Calculated properties

With SG4, we obtain for Al1 Ba1 F1 Ge1 (space group P4/nmm, tetragonal) a conventional cell volume of 171.0 Å³ and a number of atoms in the cell of 8.
Calculations on Ge1 Mg3 O4 (space group Cm, monoclinic) with rVV10 yield a unit-cell volume of 178.9 Å³, a number of formula units Z of 2 and a volume per atom of 11.18 Å³.
With rev-vdW-DF2, we obtain for Bi1 Ga1 Pt2 (space group Pmmn, orthorhombic) a unit cell volume (Z = 2) of 163.8 Å³.
Calculations on Pd1 Ta5 (space group P4/mmm, tetragonal) with PBEsol yield a conventional cell volume (Z = 1) of 103.0 Å³.
With r2SCAN+rVV10, we obtain for Br3 Ga1 Mg1 (space group Pnma, orthorhombic) a unit cell volume (20 atoms) of 545.8 Å³.
Calculations on Au1 Ta2 (space group Fmmm, orthorhombic) with r2SCAN yield a conventional cell volume of 210.7 Å³ and a number of atoms in the cell of 12.
With PBEsol, we obtain for Cd4 S3 Te5 Zn4 (space group P3m1, trigonal) a unit cell volume of 439.7 Å³ and a number of formula units Z of 1.
With LDA, we obtain for Si7 Sn5 (space group Cm, monoclinic) a conventional cell volume (Z = 2) of 629.5 Å³.
With PBE, we obtain for Al4 Ti1 (space group C2/m, monoclinic) a volume of the conventional unit cell (10 atoms) of 167.3 Å³ and a volume per atom of 16.73 Å³.
With r2SCAN, we obtain for Al1 Ga3 V4 (space group Pm, monoclinic) a unit cell volume of 231.8 Å³ and a number of formula units Z of 2.
With PBE+D3, we obtain for Ag3 O3 Sb1 (space group R3c, rhombohedral) a volume of the conventional unit cell (hexagonal axes, 42 atoms) of 641.6 Å³.
Calculations on Hf1 Pt3 S6 Se2 (space group P3m1, trigonal) with HSE06+D3(BJ) yield a volume of the conventional unit cell (Z = 1) of 225.4 Å³.